Calculated properties

NiSbTm (F-43m, no. 216), valence-band holes; r2SCAN+SOC (remark: The undoped crystal's own electrons and holes change the coefficient by 10 μV/K or more up to 10¹⁹ per cm³ at 600 K and up to 10²⁰ at 900 K, and the second set's often at heavier doping and lower temperature too. Those values hang on the gap, and on giving electrons and holes the same relaxation time. In the DFT code and without spin-orbit coupling, HSE06 gives these bands a gap of 0.41 eV); highest power factor normalised by the relaxation time at 300 K: 9.9 ×10¹⁰ W/(m K² s); highest power factor normalised by the relaxation time at 600 K: 28 ×10¹⁰ W/(m K² s); highest power factor normalised by the relaxation time at 900 K: 48 ×10¹⁰ W/(m K² s)
N3PZr (C2/c, no. 15), free carriers (electrons); HSE06+SOC; highest power factor normalised by the relaxation time at 300 K: 14 ×10¹⁰ W/(m K² s); highest power factor normalised by the relaxation time at 600 K: 28 ×10¹⁰ W/(m K² s); highest power factor normalised by the relaxation time at 900 K: 36 ×10¹⁰ W/(m K² s)
Al3CuSe5 (P1, no. 1), valence-band holes; r2SCAN+SOC; highest power factor normalised by the relaxation time at 300 K: 11 ×10¹⁰ W/(m K² s); highest power factor normalised by the relaxation time at 600 K: 18 ×10¹⁰ W/(m K² s); highest power factor normalised by the relaxation time at 900 K: 20 ×10¹⁰ W/(m K² s)
Ag2In2S3Te (C2, no. 5), valence-band holes; HSE06+SOC; highest power factor normalised by the relaxation time at 300 K: 11 ×10¹⁰ W/(m K² s); highest power factor normalised by the relaxation time at 600 K: 26 ×10¹⁰ W/(m K² s); highest power factor normalised by the relaxation time at 900 K: 35 ×10¹⁰ W/(m K² s)
BaSrTi2O6 (P4/mmm), holes; r2SCAN+SOC; highest power factor normalised by the relaxation time at 300 K: 33 ×10¹⁰ W/(m K² s); highest power factor normalised by the relaxation time at 600 K: 66 ×10¹⁰ W/(m K² s); highest power factor normalised by the relaxation time at 900 K: 89 ×10¹⁰ W/(m K² s)
Ca2HfS4 (Cmmm, no. 65), free carriers (electrons); HSE06+SOC; highest power factor normalised by the relaxation time at 300 K: 8.8 ×10¹⁰ W/(m K² s); highest power factor normalised by the relaxation time at 600 K: 28 ×10¹⁰ W/(m K² s); highest power factor normalised by the relaxation time at 900 K: 47 ×10¹⁰ W/(m K² s)
ordered Cd0.75Zn0.25Se (P-43m, no. 215), valence-band holes; HSE06+SOC; highest power factor normalised by the relaxation time at 600 K with a Seebeck coefficient of magnitude no less than 100 microvolts per K: 23 ×10¹⁰ W/(m K² s)
O4STe (Ima2, no. 46), valence-band holes; HSE06+SOC; highest power factor normalised by the relaxation time at 300 K: 13 ×10¹⁰ W/(m K² s); highest power factor normalised by the relaxation time at 600 K: 25 ×10¹⁰ W/(m K² s); highest power factor normalised by the relaxation time at 900 K: 30 ×10¹⁰ W/(m K² s)
Y3InO6 (R-3), holes; r2SCAN+SOC; highest power factor normalised by the relaxation time at 300 K: 17 ×10¹⁰ W/(m K² s); highest power factor normalised by the relaxation time at 600 K: 23 ×10¹⁰ W/(m K² s); highest power factor normalised by the relaxation time at 900 K: 24 ×10¹⁰ W/(m K² s)
Co2Nb4PdSe12 (C2/m, no. 12), free carriers (electrons); r2SCAN+SOC (remark: The undoped crystal's own electrons and holes change the coefficient by 10 μV/K or more up to 10²⁰ per cm³ at 300 K, up to 10²⁰ at 600 K and up to 10²⁰ at 900 K, and the second set's often at heavier doping and lower temperature too. Those values hang on the overlap, and on giving electrons and holes the same relaxation time. r2SCAN can close a real gap); highest power factor normalised by the relaxation time at 600 K: 4.4 ×10¹⁰ W/(m K² s); highest power factor normalised by the relaxation time at 900 K: 5.9 ×10¹⁰ W/(m K² s)
MgP2Sr2 (Cmc2_1, no. 36), free carriers (electrons); r2SCAN+SOC; highest power factor normalised by the relaxation time at 300 K: 5.8 ×10¹⁰ W/(m K² s); highest power factor normalised by the relaxation time at 600 K: 18 ×10¹⁰ W/(m K² s); highest power factor normalised by the relaxation time at 900 K: 34 ×10¹⁰ W/(m K² s)
CaGe2HfO7 (C2, no. 5), valence-band holes; r2SCAN+SOC; highest power factor normalised by the relaxation time at 300 K: 11 ×10¹⁰ W/(m K² s); highest power factor normalised by the relaxation time at 600 K: 16 ×10¹⁰ W/(m K² s); highest power factor normalised by the relaxation time at 900 K: 17 ×10¹⁰ W/(m K² s)
Hg2(H4TeO6)(H6TeO6)·2H2O (P-1), electrons; r2SCAN+SOC; highest power factor normalised by the relaxation time at 300 K: 12 ×10¹⁰ W/(m K² s); highest power factor normalised by the relaxation time at 600 K: 22 ×10¹⁰ W/(m K² s); highest power factor normalised by the relaxation time at 900 K: 29 ×10¹⁰ W/(m K² s)
α-Mg3Sb2, valence-band holes; r2SCAN+SOC (remark: The undoped crystal's own electrons and holes change the coefficient by 10 μV/K or more up to 10¹⁸ per cm³ at 600 K and up to 10¹⁹ at 900 K, and the second set's often at heavier doping and lower temperature too. Those values, of which some even have their sign reversed, hang on the gap, and on giving electrons and holes the same relaxation time. r2SCAN usually makes a gap too narrow. HSE06 gives these bands a gap of 0.48 eV); highest power factor normalised by the relaxation time at 600 K with a Seebeck coefficient of magnitude no less than 100 microvolts per K: 9.0 ×10¹⁰ W/(m K² s); highest power factor normalised by the relaxation time at 900 K with a Seebeck coefficient of magnitude no less than 100 microvolts per K: 18 ×10¹⁰ W/(m K² s)
As2Se3 (C2/m), electrons; HSE06+SOC; highest power factor normalised by the relaxation time at 600 K with a Seebeck coefficient of magnitude no less than 100 microvolts per K: 19 ×10¹⁰ W/(m K² s); highest power factor normalised by the relaxation time at 900 K with a Seebeck coefficient of magnitude no less than 100 microvolts per K: 44 ×10¹⁰ W/(m K² s)
FOY (Pnma, no. 62), valence-band holes; HSE06+SOC; highest power factor normalised by the relaxation time at 300 K: 14 ×10¹⁰ W/(m K² s); highest power factor normalised by the relaxation time at 600 K: 32 ×10¹⁰ W/(m K² s); highest power factor normalised by the relaxation time at 900 K: 36 ×10¹⁰ W/(m K² s)
OSn (Pbcm, no. 57), free carriers (electrons); r2SCAN+SOC; highest power factor normalised by the relaxation time at 300 K: 14 ×10¹⁰ W/(m K² s); highest power factor normalised by the relaxation time at 600 K: 44 ×10¹⁰ W/(m K² s); highest power factor normalised by the relaxation time at 900 K: 76 ×10¹⁰ W/(m K² s)
ZnRh2O4 (Fd-3m), electrons; HSE06+SOC; highest power factor normalised by the relaxation time at 300 K: 18 ×10¹⁰ W/(m K² s); highest power factor normalised by the relaxation time at 600 K: 50 ×10¹⁰ W/(m K² s); highest power factor normalised by the relaxation time at 900 K: 83 ×10¹⁰ W/(m K² s)
beta-B4LaO12Sc3 (R32, no. 155), valence-band holes; r2SCAN+SOC; highest power factor normalised by the relaxation time at 300 K: 4.5 ×10¹⁰ W/(m K² s); highest power factor normalised by the relaxation time at 600 K: 8.9 ×10¹⁰ W/(m K² s); highest power factor normalised by the relaxation time at 900 K: 11 ×10¹⁰ W/(m K² s)
CNNaS (Pnma, no. 62), free carriers (electrons); r2SCAN+SOC; highest power factor normalised by the relaxation time at 300 K: 18 ×10¹⁰ W/(m K² s); highest power factor normalised by the relaxation time at 600 K: 42 ×10¹⁰ W/(m K² s); highest power factor normalised by the relaxation time at 900 K: 54 ×10¹⁰ W/(m K² s)
SrSnSeS (Pmm2), electrons; r2SCAN+SOC (remark: The undoped crystal's own electrons and holes change the coefficient by 10 μV/K or more up to 10¹⁸ per cm³ at 600 K and up to 10¹⁹ at 900 K, and the second set's often at heavier doping and lower temperature too. Those values, of which some even have their sign reversed, hang on the gap, and on giving electrons and holes the same relaxation time. r2SCAN usually makes a gap too narrow. HSE06 gives these bands a gap of 0.47 eV); highest power factor normalised by the relaxation time at 300 K: 3.0 ×10¹⁰ W/(m K² s); highest power factor normalised by the relaxation time at 600 K: 13 ×10¹⁰ W/(m K² s); highest power factor normalised by the relaxation time at 900 K: 33 ×10¹⁰ W/(m K² s)
AuLa3S7Sn (P6_3, no. 173), free carriers (electrons); HSE06+SOC; highest power factor normalised by the relaxation time at 300 K: 8.6 ×10¹⁰ W/(m K² s); highest power factor normalised by the relaxation time at 600 K: 18 ×10¹⁰ W/(m K² s); highest power factor normalised by the relaxation time at 900 K: 22 ×10¹⁰ W/(m K² s)
Hf3O10Sr4 (I4/mmm, no. 139), free carriers (electrons); HSE06+SOC; highest power factor normalised by the relaxation time at 600 K with a Seebeck coefficient of magnitude no less than 100 microvolts per K: 12 ×10¹⁰ W/(m K² s); highest power factor normalised by the relaxation time at 900 K with a Seebeck coefficient of magnitude no less than 100 microvolts per K: 29 ×10¹⁰ W/(m K² s)
BaO (P6_3/mmc, no. 194), free carriers (electrons); HSE06+SOC; highest power factor normalised by the relaxation time at 300 K: 6.3 ×10¹⁰ W/(m K² s); highest power factor normalised by the relaxation time at 600 K: 22 ×10¹⁰ W/(m K² s); highest power factor normalised by the relaxation time at 900 K: 47 ×10¹⁰ W/(m K² s)
LiSrAl3N4 (P-1), holes; HSE06+SOC; highest power factor normalised by the relaxation time at 300 K: 7.9 ×10¹⁰ W/(m K² s); highest power factor normalised by the relaxation time at 600 K: 15 ×10¹⁰ W/(m K² s); highest power factor normalised by the relaxation time at 900 K: 19 ×10¹⁰ W/(m K² s)
AsCuNa2 (Cmcm, no. 63), free carriers (electrons); r2SCAN+SOC (remark: The undoped crystal's own electrons and holes change the coefficient by 10 μV/K or more up to 10¹⁸ per cm³ at 900 K, and the second set's often at heavier doping and lower temperature too. Those values hang on the gap, and on giving electrons and holes the same relaxation time. r2SCAN usually makes a gap too narrow. HSE06 gives these bands a gap of 1.27 eV); highest power factor normalised by the relaxation time at 300 K with a Seebeck coefficient of magnitude no less than 100 microvolts per K: 8.7 ×10¹⁰ W/(m K² s)
Ca2SeS (R-3m), holes; HSE06+SOC; highest power factor normalised by the relaxation time at 300 K: 4.9 ×10¹⁰ W/(m K² s); highest power factor normalised by the relaxation time at 600 K: 15 ×10¹⁰ W/(m K² s); highest power factor normalised by the relaxation time at 900 K: 30 ×10¹⁰ W/(m K² s)
InNaO8W2 (P2/c, no. 13), valence-band holes; HSE06+SOC; highest power factor normalised by the relaxation time at 300 K: 11 ×10¹⁰ W/(m K² s)
Sr3CaHf4O12 (Pm), holes; r2SCAN+SOC; highest power factor normalised by the relaxation time at 300 K: 19 ×10¹⁰ W/(m K² s); highest power factor normalised by the relaxation time at 600 K: 31 ×10¹⁰ W/(m K² s); highest power factor normalised by the relaxation time at 900 K: 35 ×10¹⁰ W/(m K² s)
C8H8O4Zn (P-1, no. 2), valence-band holes; r2SCAN+SOC (remark: The holes are so heavy that they may hop rather than move in bands, which the calculation assumes); highest power factor normalised by the relaxation time at 300 K: 5.4 ×10¹⁰ W/(m K² s); highest power factor normalised by the relaxation time at 600 K: 5.5 ×10¹⁰ W/(m K² s); highest power factor normalised by the relaxation time at 900 K: 4.7 ×10¹⁰ W/(m K² s)
S2Sb2Te (R3m, no. 160), free carriers (electrons); HSE06+SOC; highest power factor normalised by the relaxation time at 300 K: 5.4 ×10¹⁰ W/(m K² s); highest power factor normalised by the relaxation time at 600 K: 24 ×10¹⁰ W/(m K² s); highest power factor normalised by the relaxation time at 900 K: 50 ×10¹⁰ W/(m K² s)
ordered BaSe0.8S0.2 (Immm, no. 71), valence-band holes; HSE06+SOC; highest power factor normalised by the relaxation time at 300 K with a Seebeck coefficient of magnitude no less than 100 microvolts per K: 9.6 ×10¹⁰ W/(m K² s)